| compound | symmetry | method | result |
|---|---|---|---|
| K2Ag2ThS4 | C2/m | r²SCAN+rVV10 | volume of the conventional unit cell 443.9 Å³; number of formula units Z 2 |
| Li3ClI2 | Imm2, No. 44 | SCAN+rVV10 | volume of the conventional unit cell 328.9 Å³; number of atoms in the cell 12; volume per atom 27.41 Å³ |
| Na2Cu2S2Br | R-3m, No. 166 | r²SCAN+rVV10 | volume of the conventional unit cell (hexagonal axes) 395.4 Å³; number of formula units Z 3; volume per atom 18.83 Å³ |
| Zr3RhGa3Ge2 | P-62m | PET-MAD-S 1.6 (machine-learned potential) | volume of the conventional unit cell (Z = 1) 155.6 Å³; volume per atom 17.29 Å³ |
| PbSi2CGe2 | Cm, No. 8 | r2SCAN | volume of the conventional unit cell 244.6 Å³; number of formula units Z 2 |
| AlBNSb | Pmm2, No. 25 | PET-MAD-S 1.6 (machine-learned potential) | volume of the conventional unit cell (Z = 1) 58.50 Å³; volume per atom 14.63 Å³ |
| KCuTe | P4/nmm | PBEsol | volume of the conventional unit cell (6 atoms) 156.5 Å³; volume per atom 26.08 Å³ |
| scandium orthoarsenate (ScAsO4) | Pbcn, No. 60 | HSE06 | volume of the conventional unit cell (Z = 4) 256.3 Å³ |
| Ba2SrCa | F-43m | rev-vdW-DF2 | volume of the conventional unit cell 839.9 Å³; number of formula units Z 4 |
| La3RuCu | C2/m | r2SCAN | volume of the conventional unit cell (20 atoms) 536.6 Å³ |
| GaAlNP | P3m1, No. 156 | PBEsol | volume of the conventional unit cell (4 atoms) 61.73 Å³; volume per atom 15.43 Å³ |
| ZrTiV2O8 | P1 | PBEsol | volume of the conventional unit cell (12 atoms) 124.2 Å³ |